When orthorhombic Co5Ru3 in Pmm2 is calculated with DFT-PBEsol (remark: another spin order may be lower), the net magnetic moment is 6.53 μB per formula unit.
We ran DFT-r2SCAN on orthorhombic Ag3Al2La3 in Cmcm (remark: the magnetic order is undecided) and found that its net magnetic moment is 0.65 μB per formula unit.
We ran DFT-r2SCAN on cubic AlNi2O4 in Fd-3m (remark: the magnetic order is undecided) and found that its net magnetic moment is 3.00 μB per formula unit.
When cubic Ba2MnO6U in Fm-3m is calculated with r2SCAN+U, the net magnetic moment is 5.0 μB per formula unit.
We ran PBE+U on tetragonal Co3O12ReSr4 in P4/mmm (remark: another spin order may be lower) and found that its net magnetic moment is 2.0 μB per formula unit.
We ran DFT-PBEsol on rhombohedral Fe2Ni3S2 in R-3m and found that its net magnetic moment is 7.36 μB per formula unit.
We ran PBEsol+SOC on tetragonal AsCuNpO in P4/nmm (remark: another spin order may be lower) and found that its net magnetic moment is 2.72 μB per formula unit.
We ran r2SCAN+rVV10 on ZnMnCrTe3 in Pm (remark: the magnetic order is undecided) and found that its net magnetic moment is 8.95 μB per formula unit.
We ran DFT-r2SCAN on tetragonal Ba2Be2C3N8Sr2 in P4/mbm and found that its net magnetic moment is 0.00 μB per formula unit.
We ran DFT-PBEsol on hexagonal Co5Rh in P-62m (remark: another spin order may be lower) and found that its net magnetic moment is 8.86 μB per formula unit.
We ran HSEsol on tetragonal Cd2CuO4Zn in P-42m (remark: another spin order may be lower) and found that its net magnetic moment is 1.00 μB per formula unit.
We ran vdW-DF-cx on monoclinic AgCo2Cu in Cm (remark: another spin order may be lower) and found that its net magnetic moment is 3.12 μB per formula unit.
We ran r2SCAN+rVV10 on monoclinic OsPS in P2_1/c and found that its net magnetic moment is 0.00 μB per formula unit.
When Li2V3O7 in P1 is calculated with r2SCAN+U, the net magnetic moment is 0.00 μB per formula unit.
When Ag2InGe in Cmmm is calculated with DFT-r2SCAN, the net magnetic moment is 0.00 μB per formula unit.
We ran r2SCAN+rVV10 on cubic FeO6Pb2Te in Fm-3m (remark: another spin order may be lower) and found that its net magnetic moment is 4.14 μB per formula unit.
When cubic CFe3Pd in Pm-3m is calculated with DFT-HSE06, the net magnetic moment is 10.16 μB per formula unit.
We ran DFT-HSE06 on rhombohedral Ba2STe in R-3m and found that its net magnetic moment is 0.00 μB per formula unit.
When orthorhombic HfMnP in Pnma is calculated with DFT-r2SCAN, the net magnetic moment is 2.1 μB per formula unit.
We ran r2SCAN+U on orthorhombic CeMoO3 in Pnma (remark: the magnetic order is undecided) and found that its net magnetic moment is 1.0 μB per formula unit.
When Sr2Zn2Al in C2/m is calculated with DFT-r2SCAN, the net magnetic moment is 0.22 μB per formula unit.
We ran r2SCAN+rVV10 on tetragonal Cd2HgMg2Se5 in I-4m2 and found that its net magnetic moment is 0.00 μB per formula unit.
We ran DFT-r2SCAN on LuMgAlC2 in P3m1 and found that its net magnetic moment is 0.00 μB per formula unit.
When tetragonal CaEuLi4Pb2 in P4/mmm is calculated with DFT-r2SCAN, the net magnetic moment is 0.00 μB per formula unit.